First-principles data

Mn4FePtNi4, (110) film, about 9 Å thick (on the ordered crystal's own axes), with Pd for the outermost Mn / r2SCAN (remark: doubtful) / electron spin polarization in an energy window around E<sub>F</sub>: -29.99 %
Y-Co-Zn compound Y<sub>2</sub>CoZn (P4/mmm), (110) slab, 7.2 Å slab / HSE06 / electron spin polarization in an energy window around E<sub>F</sub>: -11.19 % / largest local magnetic moment (spin contribution): 1.736 μ_B
W-Ag-Co-Cu compound WAgCoCu (F-43m) / HSE06 / electron spin polarization in an energy window around E<sub>F</sub>: -26.53 %
La<sub>3</sub>Cu<sub>2</sub>BiO<sub>8</sub> (lanthanum copper bismuth oxide) (P4mm) / r2SCAN+rVV10 / electron spin polarization in an energy window around E<sub>F</sub>: -1.01 % / largest local magnetic moment (spin contribution): 0.037 μ_B
ordered MnRu<sub>2</sub>Al<sub>1.5</sub>In<sub>1.5</sub> (I4/mmm), with the lattice vectors of Mn<sub>2</sub>Fe<sub>4</sub>Al<sub>3</sub>In<sub>3</sub> / PBEsol (remark: doubtful: it relaxed to a cell whose proportions differ from the given one's by over 8%) / electron spin polarization in an energy window around E<sub>F</sub>: -12.09 %
ZrTi2Pt9 (P4/mmm), Cr substituting for Ti, 1 in 4 / r2SCAN / electron spin polarization in an energy window around E<sub>F</sub>: 25.19 % / total spin magnetic moment of the cell: 3.688 μ_B / largest local magnetic moment (spin contribution): 3.558 μ_B
V-Fe-Co compound V<sub>3</sub>FeCo<sub>4</sub> (I4/mmm), P = 7.5 GPa / PBEsol (remark: doubtful) / electron spin polarization in an energy window around E<sub>F</sub>: -3.71 %